Compound & Symmetry & Case & Method & Volume [Å^3/atom] \\
\hline
Hf2ZrSSe5 & Cm & -1% biaxial strain in the (001) plane & r2SCAN+D3(BJ) & 24.5 \\